Computed values

Task: estimate the r2SCAN meta-GGA result for CsLiTiF6 [Pbcn].
Answer: n(Cs 5p) per atom summed over filled states 6.0, occupied Cs 5p band center relative to the valence band maximum -3.61 eV, n(Ti 3d) per atom summed over filled states 1.7, occupied Ti 3d band center relative to the valence band maximum -2.41 eV, n(F 2p) per atom summed over filled states 5.6 and occupied F 2p band center relative to the valence band maximum -1.24 eV